First-principles data

With DFT (r2SCAN), we obtain for LaHg2 in P6/mmm, #191 a conventional cell volume (3 atoms) of 79.62 Å³.
Calculations on MnCoNi6 in P4/mmm, #123 with DFT-PBE yield a conventional cell volume (8 atoms) of 89.47 Å³ and a volume per atom of 11.18 Å³.
Calculations on Ga4Sb3As in P-43m, #215 with DFT (LDA) yield a conventional cell volume of 210.9 Å³, a number of formula units Z of 1 and a volume per atom of 26.37 Å³.
With hybrid DFT (HSE06), we obtain for Mn2SbO2(AsO4) in Pnma, #62 a conventional cell volume (Z = 4) of 558.8 Å³.
Calculations on Ru5Pt3 in Amm2, #38 with DFT-PBEsol yield a conventional cell volume (Z = 2) of 223.3 Å³.
Calculations on α-tantalum with DFT-PBE yield a conventional cell volume (2 atoms) of 36.67 Å³.
Calculations on TlPS4 in I-4, #82 with r²SCAN+rVV10 yield a conventional cell volume (Z = 2) of 296.0 Å³.
With PBE+D3(BJ), we obtain for Ga8Se7S in P3m1 a conventional cell volume of 384.7 Å³ and a number of formula units Z of 1.
Calculations on dibarium nitride (Ba2N) in R-3m, #166 with MACE-MPA-0 (machine-learned potential) yield a conventional cell volume (hexagonal axes) of 322.9 Å³ and a number of atoms in the cell of 9.
With DFT (r2SCAN), we obtain for TaW in R-3m, #166 a conventional cell volume (hexagonal axes) of 316.8 Å³ and a number of formula units Z of 9.
With hybrid DFT (HSE06), we obtain for CaPdO3 in P63/mmc a conventional cell volume (Z = 2) of 126.6 Å³.
Calculations on strontium hexaboride (SrB6) in Pm-3m, #221 with DFT (r2SCAN) yield a conventional cell volume of 73.50 Å³, a number of atoms in the cell of 7 and a volume per atom of 10.50 Å³.
With DFT (r2SCAN), we obtain for Ti2MoB6 in P6/mmm, #191 a conventional cell volume of 76.86 Å³ and a number of formula units Z of 1.
Calculations on Mn2VCl6 in P-31m, #162 with r²SCAN+U+rVV10 yield a conventional cell volume (Z = 1) of 193.1 Å³ and a volume per atom of 21.46 Å³.
Calculations on HfWO5 in Pmn21, #31 with DFT-PBE yield a conventional cell volume (14 atoms) of 204.2 Å³ and a volume per atom of 14.59 Å³.
With DFT (r2SCAN), we obtain for Sc2InBN4 in R3m a conventional cell volume (hexagonal axes) of 245.4 Å³, a number of atoms in the cell of 24 and a volume per atom of 10.23 Å³.